Calculated properties

compound & symmetry & theory & states at the Fermi level [per eV per atom] \\
\hline
LaNi$_{2}$Al & Pmma, #51 & r2SCAN meta-GGA & 0.46 \\
YInBi$_{2}$ & P4/mmm, #123 & r2SCAN+rVV10 & 0.56 \\
Gd$_{5}$Fe$_{2}$B$_{6}$ & R$\bar{3}$m, #166 & r2SCAN meta-GGA & 0.51 \\
NiV$_{2}$Se$_{4}$ & C2/m, #12 & r2SCAN meta-GGA & 0.079 \\
HfCoGa$_{2}$ & I4mm, #107 & r2SCAN meta-GGA & 0.41 \\
Pd$_{8}$AsP$_{2}$ & Cm, #8 & r2SCAN meta-GGA & 0.38 \\
PtAgZn$_{2}$ & Fm$\bar{3}$m, #225 & r2SCAN meta-GGA & 0.28 \\
vanadium metal (V) & Pmma, #51 & r2SCAN meta-GGA & 1.21 \\
Ti$_{4}$TaGe$_{3}$ & I4/mcm, #140 & r2SCAN meta-GGA & 0.67 \\
ScZrAs2 & P4/mmm & r2SCAN meta-GGA & 0.36 \\
Fe$_{6}$B$_{2}$P & Immm, #71 & r2SCAN meta-GGA & 0.53 \\
MnRhAs$_{6}$ & C2/m, #12 & r2SCAN meta-GGA & 0.30 \\
NpSiH & Cmcm, #63 & r2SCAN meta-GGA & 0.22 \\
Pd$_{2}$AgAu & I4/mmm, #139 & r2SCAN meta-GGA & 0.43 \\
CaMgSn & Pnma & r2SCAN meta-GGA & 0.036 \\
MgCoRuP2 & I-4m2 & r2SCAN meta-GGA & 0.30 \\
La$_{3}$RhPd & P2$_{1}$/c, #14 & r2SCAN meta-GGA & 0.84 \\
Sr$_{2}$CaPt$_{7}$Si$_{2}$ & R$\bar{3}$m, #166 & r2SCAN meta-GGA & 0.33 \\
Au$_{8}$In$_{2}$Ga & Immm, #71 & r2SCAN meta-GGA & 0.28 \\
BaIrIn & C2/m, #12 & r2SCAN meta-GGA & 0.57 \\
Ni2AuIn & P4/mmm & r2SCAN meta-GGA & 0.24 \\
Y2RuPdGa4 & Amm2 & r2SCAN meta-GGA & 0.68 \\
Co2Ni3 & Fdd2 & r2SCAN meta-GGA & 1.03 \\
KCd$_{4}$As$_{3}$ & R$\bar{3}$m, #166 & r2SCAN+rVV10 & 0.010 \\